First-principles data

Calculations on Ca2Co2CuO5 [Amm2] with LDA (remark: another spin order may be lower) yield a total magnetic moment of 4.10 μB/formula unit.
Calculations on LiFeO(AsO4) [P2/c] with r²SCAN+U yield a total magnetic moment of 0.00 μB/formula unit.
Calculations on Sr3Mg3P4 [Cmc21] with r²SCAN+rVV10 yield a total magnetic moment of 0.00 μB/formula unit.
Calculations on AgBi4Cu3O4Se4 [P-42m] with r²SCAN+rVV10 yield a total magnetic moment of 0.00 μB/formula unit.